First-principles data

Q: What does rev-vdW-DF2 give for WMoSeTe3 [No. 156]?
A: The cell volume is 144.6 Å³ and the number of formula units Z is 1.

Q: What does HSE06+D3(BJ) give for Pt3STeSe4 [No. 1] (remark: doubtful: it relaxed to a cell whose proportions differ from the given one's by over 8%)?
A: The cell volume is 174.2 Å³ and the number of atoms in the cell is 9.

Task: estimate the DFT-PBEsol result for monoclinic Ba2BiTaO6.
Answer: cell volume (20 atoms) 310.4 Å³

Task: estimate the DFT-r2SCAN result for Ca4P2Se [Cc].
Answer: cell volume 675.4 Å³ and number of atoms in the cell 28

Task: estimate the DFT-PBEsol result for ruthenium monophosphide (RuP) [No. 71].
Answer: cell volume (Z = 4) 107.0 Å³

Q: What does DFT-r2SCAN give for Zr6CuP2 [P-62m]?
A: The cell volume is 170.5 Å³, the number of atoms in the cell is 9 and the volume per atom is 18.94 Å³.

Q: What does DFT-r2SCAN give for Sc3HfAl2Rh6 [No. 71]?
A: The cell volume is 372.8 Å³ and the number of formula units Z is 2.

Task: estimate the DFT-PBEsol result for TiNbSi2As2 [No. 99].
Answer: cell volume (Z = 1) 93.44 Å³